Task: estimate the r2SCAN, of the electrons alone, at long wavelengths result for NaAgAs2S4 in P1.
Answer: refractive index 2.846 and birefringence 0.918

Task: estimate the DFT-PBEsol result for KLi(N3)2 in I4/mcm.
Answer: density 1.77 g/cm³